First-principles data

According to r2SCAN, Cs3Ta2Te6 [Amm2] has a density of 5.22 g/cm³, a cohesive energy of 3.72 eV/atom and a states at Fermi level of 0.139 per eV per atom. At the r2SCAN level, MgCa2TeO6 [C2/m] shows a density of 4.65 g/cm³, an energy above competing phases of 19 meV/atom and a cohesive energy of 5.05 eV/atom.